Simulation summary

With r²SCAN, we obtain for TiPd6Ag in P4/mmm a 3d-projected electron count per Ti site in the occupied bands of 2.6, a Ti 3d-band center vs. E$_F$ (occupied states) of -2.49 eV, a 4d-projected electron count per Pd site in the occupied bands of 9.3, a Pd 4d-band center vs. E$_F$ (occupied states) of -2.68 eV, a 4d-projected electron count per Ag site in the occupied bands of 9.8 and an Ag 4d-band center vs. E$_F$ (occupied states) of -4.36 eV.
With r²SCAN, we obtain for rhombohedral MgPd$_4$Ti$_2$Zn in R-3m a 3d-projected electron count per Ti site in the occupied bands of 2.8, a Ti 3d-band center vs. E$_F$ (occupied states) of -2.28 eV, a 4d-projected electron count per Pd site in the occupied bands of 9.3, a Pd 4d-band center vs. E$_F$ (occupied states) of -3.73 eV, a 3d-projected electron count per Zn site in the occupied bands of 10 and a Zn 3d-band center vs. E$_F$ (occupied states) of -7.34 eV.
Calculations on GaBr2F in Pnna with r2SCAN+rVV10 yield a 4s-projected electron count per Ga site in the occupied bands of 0.8, a barycentre of the filled part of the Ga 4s band referenced to the valence band edge E$_v$ of -6.88 eV, a 4p-projected electron count per Ga site in the occupied bands of 0.8, a barycentre of the filled part of the Ga 4p band referenced to the valence band edge E$_v$ of -3.01 eV, a 4p-projected electron count per Br site in the occupied bands of 5.3 and a barycentre of the filled part of the Br 4p band referenced to the valence band edge E$_v$ of -1.20 eV.
With r²SCAN, we obtain for rhombohedral Ir$_2$La$_3$ in R-3c a 5d-projected electron count per La site in the occupied bands of 2.1, a La 5d-band center vs. E$_F$ (occupied states) of -2.36 eV, a 4f-projected electron count per La site in the occupied bands of 0.2, a La 4f-band center vs. E$_F$ (occupied states) of -2.15 eV, a 5d-projected electron count per Ir site in the occupied bands of 8.0 and an Ir 5d-band center vs. E$_F$ (occupied states) of -2.51 eV.